Simulation summary

| compound | space group | case | method | result |
|---|---|---|---|---|
| Ta5Mn | Cmmm, orthorhombic | biaxial ε∥ = -1.5%, (001) plane | DFT (r2SCAN) | density of states within about 0.2 eV of the Fermi level 0.940 states/eV per atom; energy relative to the unstrained cell 7.098 meV/atom; mean in-plane stress, positive in tension -4.672 GPa |
| NiCu3Al | I4mm | at 7.5 GPa | DFT (PBEsol) | density of states within about 0.2 eV of the Fermi level 0.425 states/eV per atom |
| Zr7Mo | P4/mmm | - | r²SCAN+SOC | density of states within about 0.2 eV of the Fermi level 1.483 states/eV per atom |
| Ba2HfTaO6 | Fm-3m, cubic | - | DFT (PBEsol) | density of states within about 0.2 eV of the Fermi level 0.193 states/eV per atom; shear modulus (Hill average) 94.83 GPa; Young's modulus (Hill average) 242.4 GPa; elastic constant C11 359.6 GPa; elastic constant C12 93.09 GPa; elastic constant C44 75.31 GPa |
| PtNiZn3 | C2/c, monoclinic | - | SG4 | density of states within about 0.2 eV of the Fermi level 0.301 states/eV per atom |
| Cr4BC | I422, tetragonal | biaxial ε∥ = +1.6%, (001) plane | DFT (PBEsol) | density of states within about 0.2 eV of the Fermi level 0.867 states/eV per atom; energy relative to the unstrained cell 8.189 meV/atom; mean in-plane stress, positive in tension 9.052 GPa |
| Ni3Se2 | Cmcm | - | AM05 | density of states within about 0.2 eV of the Fermi level 0.857 states/eV per atom |
| SrGaB2O6 | R-3, rhombohedral | biaxial ε∥ = -0.5%, (0001) plane | r²SCAN+D4 | density of states within about 0.2 eV of the Fermi level 0.699 states/eV per atom; energy relative to the unstrained cell 0.335 meV/atom; mean in-plane stress, positive in tension -1.010 GPa |
| AgPt | P4/nmm | on the lattice of RuPt | DFT-LDA | density of states within about 0.2 eV of the Fermi level 0.752 states/eV per atom; mean Fermi velocity 4.676 10⁵ m/s |
| Cr3W3Ge2 | R32 | - | DFT-LDA | density of states within about 0.2 eV of the Fermi level 0.658 states/eV per atom |
| Ga4N3P | P3m1, trigonal | - | r²SCAN+SOC | density of states within about 0.2 eV of the Fermi level 0.045 states/eV per atom |
| WP2 | Cmc21 | +4.5% shear strain between [010] and [100] | hybrid DFT (HSE06) | density of states within about 0.2 eV of the Fermi level 0.138 states/eV per atom |
| Pd2Al | P63/mmc, hexagonal | using the Pd2Pb cell parameters | DFT-LDA | density of states within about 0.2 eV of the Fermi level 0.387 states/eV per atom |
| Hf2NiAg | Fm-3m | - | DFT (PBEsol) | density of states within about 0.2 eV of the Fermi level 1.116 states/eV per atom; mean Fermi velocity 3.510 10⁵ m/s |
| Sc3S2 | R-3m, rhombohedral | - | SCAN+rVV10 | density of states within about 0.2 eV of the Fermi level 0.844 states/eV per atom |
| MgLaPd2Ge2 | P-3m1, trigonal | - | vdW-DF-cx | density of states within about 0.2 eV of the Fermi level 0.547 states/eV per atom |
| NbRu2Pt | P4/mmm | +1.12% shear strain between [100] and [001] | WC | density of states within about 0.2 eV of the Fermi level 0.774 states/eV per atom; mean Fermi velocity 4.588 10⁵ m/s; energy relative to the unstrained cell 1.269 meV/atom; shear stress 2.474 GPa |
| Ta2VN3 | Cm, monoclinic | - | r²SCAN+SOC | density of states within about 0.2 eV of the Fermi level 0.055 states/eV per atom |
| 2H-VTe2 | - | using the MoTe2 cell parameters | TM | density of states within about 0.2 eV of the Fermi level 0.302 states/eV per atom; spin polarisation near the Fermi level 9.29 %; largest spin moment on one atom 0.959 μB |
| Ir3Co | I4/mmm, tetragonal | uniaxially strained by -1% along [001] | DFT (r2SCAN) | density of states within about 0.2 eV of the Fermi level 0.735 states/eV per atom; mean Fermi velocity 4.904 10⁵ m/s; spin polarisation near the Fermi level -16.60 %; largest spin moment on one atom 2.063 μB |
| W2Ru2CN | Pm, monoclinic | - | DFT (PBEsol) | density of states within about 0.2 eV of the Fermi level 0.493 states/eV per atom; shear modulus (Hill average) 132.6 GPa; Young's modulus (Hill average) 349.1 GPa; Drude plasma energy (mean over directions) 3.066 eV; resistivity times mean free path, ρλ (mean over directions) 18.90 10⁻¹⁶ Ω m²; Poisson's ratio (Hill average) 0.316 |
| Rh3Al5 | P4mm | on the lattice of Ag3Al5 | r²SCAN+SOC | density of states within about 0.2 eV of the Fermi level 0.432 states/eV per atom |
| ZrTe2 | R-3m, rhombohedral | uniaxially strained by -1.2% along [11-20] | DFT-LDA | density of states within about 0.2 eV of the Fermi level 0.306 states/eV per atom; mean Fermi velocity 4.829 10⁵ m/s |
| Mg2Pt2ZnIn | P-4m2, tetragonal | - | DFT-LDA | density of states within about 0.2 eV of the Fermi level 0.406 states/eV per atom |